Task: estimate the DFT (r2SCAN) result for Cd3Ni2InO6 (C2/m, No. 12).
Answer: transparency bandwidth above the lowest plasmon energy 0.00 eV, width of the hyperbolic energy window 0.00 eV, C* 17, L* value 35, color coordinate a* -5 and CIELAB b* -17